Ru2VTa (110) surface (space group P4/mmm, tetragonal), 6.2 Å film | GGA-PBE (remark: doubtful: it includes the strain energy of another functional's geometry) | surface energy: 2.56 J/m2
B2 ZnSc (111) surface | GGA-PBE | surface energy: 1.44 J/m2
CdO (001) surface (space group P42/mnm, tetragonal), 5.4 Å film | r²SCAN+rVV10 | surface energy: 1.26 J/m2; vs experiment: CdO (Fm-3m): mean surface energy = 0.5 J/m² (rough surface enthalpy from heat of dissolution of powder, heat of solution calorimetry)
ZnMgF4 (100) surface (space group Cmmm, orthorhombic), 6.7 Å film | SevenNet-0 (machine-learned potential) | surface energy: 0.40 J/m2
SnAuBa (010) surface (space group Imm2, orthorhombic) | r²SCAN | surface energy: 0.70 J/m2
WGeSi (100) surface (space group Cmcm, orthorhombic), 4.6 Å film | PET-OMat-S (machine-learned potential) | surface energy: 1.69 J/m2
HgNiPrH2 (11-20) surface (space group P63/mmc, hexagonal), no spin | r²SCAN | surface energy: 1.06 J/m2
PtBaSi (001) surface (space group P213, cubic), 13.3 Å film | CHGNet 0.3.0 (machine-learned potential) | surface energy: 0.48 J/m2
TlCaI3 (space group Cmcm), (010) surface | r²SCAN+rVV10 | surface energy: 0.23 J/m2
beta-PtO2 (space group Pnnm), (110) surface | r²SCAN | surface energy: 1.48 J/m2
body-centered cubic Nb (001) surface, 4.9 Å film | EAM (force field) | surface energy: 2.40 J/m2; vs experiment: Nb (Im-3m): mean surface energy = 2.21 J/m² (at melting point, in vacuum, zero creep)
LaPt2Ge2 (space group P4/nmm), (112) surface | r²SCAN | surface energy: 1.05 J/m2